Computed values

* 1L-ZrS3/1L-GaGeTe: HSE06 with r²SCAN's spin-orbit shift calculated E_g(GaGeTe) 1.58 eV, calculated E_g(ZrS3) 2.01 eV
* Li2SrHfO4 [I-42m], (001) surface: r2SCAN (remark: may be polar) surface energy 1.9 J/m²
* Rb2PmPuTe4 [P2/m]: r²SCAN+rVV10 effective electron mass at 4° to the a direction 4.9 m_0, electron effective mass along b 22 m_0, electron effective mass at 4° from the normal to the ab plane 40 m_0
* Sr2PrCu2GaO7 [Ima2]: HSE06 (remark: 4f levels left out) calculated smallest valence-to-conduction band separation at the same k-point 3.20 eV